formula; space group; method; cohesive energy E_coh [eV atom⁻¹]; measured
distorted rutile molybdenum dioxide; -; r²SCAN; 5.87; cohesive energy 6.03 eV per atom (heats of formation)
rutile ZnF2; P42/mnm; r2SCAN+rVV10; 3.77; cohesive energy 244.8 kcal/mol, or 3.539 eV per atom
pyrite-type osmium ditelluride; -; r²SCAN; 4.33; -
orthorhombic barium zinc oxysulfide (BaZnOS); #63; r2SCAN+rVV10; 4.55; -